{"compound": "orthorhombic ZrSi(111) on a trigonal Te(10-10) substrate", "method": "r2SCAN+rVV10", "remark": "this method failed a lab check: work of separation", "work of interfacial separation [J/m²]": 1.27}
{"compound": "CoMo2VP4", "space_group": "P-3m1", "method": "r2SCAN meta-GGA", "N(E_F) [per eV per atom]": 0.44}
{"compound": "GaScCa2Se5", "space_group": "Cmc21", "method": "r2SCAN meta-GGA", "n(Sc 3d) per atom summed over filled states": 1.6, "n(Ga 4s) per atom summed over filled states": 1.0, "DOS-weighted average of E − E_VBM over occupied Ga 4s states [eV]": -7.37, "n(Ga 4p) per atom summed over filled states": 1.8, "n(Se 4p) per atom summed over filled states": 4.9, "DOS-weighted average of E − E_VBM over occupied Se 4p states [eV]": -2.06}
{"compound": "cesium diuranate", "space_group": "C2/m", "method": "r2SCAN + SOC", "remark": "The undoped crystal's own electrons and holes change the coefficient by 10 μV/K or more up to 10¹⁸ per cm³ at 900 K, and the second set's often at heavier doping and lower temperature too. Those values hang on the gap, and on giving electrons and holes the same relaxation time. r2SCAN usually makes a gap too narrow. HSE06 gives these bands a gap of 2.96 eV", "undoped Seebeck coefficient along the best-conducting direction at 900 K [uV/K]": 212, "intrinsic thermopower along the second most conductive direction at 900 K [uV/K]": 14, "thermoelectric power of the undoped crystal along its least conducting principal axis at 900 K [uV/K]": 886}